Calculated properties

IrCuAl2 [P-6m2, #187], on the lattice of AgCuAl2 / PBEsol (remark: without LO-TO splitting) / highest zone-center phonon: 297 cm⁻¹
diamond (C), +1.6% uniaxial strain along [001], other dimensions held / PET-OMAD-S (machine-learned potential) (remark: without LO-TO splitting) / highest zone-center phonon: 1265 cm⁻¹; vs observed: unstrained C (diamond, Fd-3m): highest zone-centre phonon 1332 cm⁻¹ (single crystal, Raman)